Simulation summary

We ran DFT (PBEsol) on Pt4Pd2GeSi2 [Immm] and found that its unit-cell volume (18 atoms) is 280.8 Å³.
When CdBe4Te5 [I-4m2] is calculated with r2SCAN+rVV10, the volume of the conventional unit cell (Z = 2) is 491.4 Å³.
We ran DFT (r2SCAN) on Cs2ThI3Cl3 [P21] and found that its cell volume is 811.3 Å³, its number of atoms in the cell is 18 and its volume per atom is 45.07 Å³.
When RbNaCdS2 [I-4m2] is calculated with PET-OMat-S (machine-learned potential), the volume of the conventional unit cell is 277.0 Å³ and the number of formula units Z is 2.